Simulation summary

Compound  Space group  System  Theory  Remark  Result
GeSiTe3  P-31m, No. 162  at 600 K  r2SCAN+rVV10  -  frequency below which heat is carried in 100 nm grains (50%) 37 cm-1; frequency below which heat is carried in 100 nm grains (90%) 74 cm-1
ZrOHI  R-3m  at 2 GPa  r2SCAN+D3(BJ)  -  lattice constant a 3.617 Å; lattice constant c 32.44 Å; density 6.374 g/cm³; mean distance to the nearest neighbour 2.310 Å; shortest distance from H to its first shell of neighbours 2.104 Å; longest distance from H to its first shell of neighbours 2.322 Å
La6FeGe2S14  P3  -  r2SCAN meta-GGA  -  other spins edge below the valence band top 0.67 eV; other spins edge above the conduction band bottom 0.50 eV
Ta3Nb4 intermetallic  I4/mmm, No. 139  +1.5% biaxial strain in the (110) plane, other dimensions held  r2SCAN meta-GGA  -  lowest optical phonon at the zone centre (negative if imaginary) 32.70 cm⁻¹
calcium zinc silicide (Ca2Zn2Si3)  Cmcm, No. 63  -  r2SCAN meta-GGA  -  interband ε2 (0.5 eV) 37; interband ε2 (0.75 eV) 20; interband ε2 (1 eV) 16; interband ε2 (1.25 eV) 17; interband ε2 (1.5 eV) 18; interband ε2 (2 eV) 17
LaNiAl intermetallic  P-62m, No. 189  (21-31) face, no spin  r2SCAN meta-GGA  -  surface energy 1.16 J/m2
Na2ErYS4  P2/m  -  r2SCAN meta-GGA  4f levels left out  energy above hull 0.0 meV/atom; density 3.99 g/cm³
zirconium cobalt germanide (ZrCo6Ge6)  P6/mmm, No. 191  -  r2SCAN meta-GGA  -  nearest neighbours (Co–Ge) 2.40 Å; nearest neighbours (Ge–Ge) 2.45 Å; nearest neighbours (Zr–Ge) 2.62 Å